First-principles data

| Formula | Symmetry | Theory | Energy of formation [eV per atom] |
|---|---|---|---|
| TiWIr6 | P-6m2 | DFT-PBEsol | -0.57 |
| TaNbBeB | Amm2 | DFT-r2SCAN | -0.60 |
| Li8IrO6 | R-3 | DFT-r2SCAN | -1.80 |
| InGa4Al2Sb7 | R3m | DFT-r2SCAN | -0.22 |
| Ni2Sb2Se5 | P-3m1 | r2SCAN+rVV10 | -0.25 |
| Pd8Zn2P | P4/mmm | DFT-r2SCAN | -0.43 |
| B32 LiIn | - | DFT-r2SCAN | -0.36 |
| Y2NBi | P4/nmm | DFT-HSE06 | -1.46 |
| RbKSn2Bi2 | P3m1 | r2SCAN+rVV10 | -0.35 |
| YAg2GaS4 | P1 | DFT-r2SCAN | -1.01 |
| Rb2PdCuCl6 | Fm-3m | SevenNet-l3i5 (machine-learned potential) | -1.14 |
| HfAg2Zn9 | R-3m | DFT-r2SCAN | -0.06 |